DFT results

SevenNet-0 (machine-learned potential) gives Y3GaN4 (space group R-3m, #166) a unit cell volume (hexagonal axes) of 324.9 Å³ and a number of atoms in the cell of 24. PET-OMat-S (machine-learned potential) predicts that FeCuP2O6 (space group R3) has a unit cell volume (hexagonal axes, Z = 3) of 447.7 Å³ and a volume per atom of 14.92 Å³. DFT-r2SCAN predicts that La8Sc2Sb2SeS3 (space group C2/m, #12) has a unit cell volume of 960.0 Å³ and a number of formula units Z of 2. SevenNet-l3i5 (machine-learned potential) gives Ta2NbVO10 (space group Pm, #6) a unit cell volume (Z = 1) of 194.7 Å³ and a volume per atom of 13.91 Å³.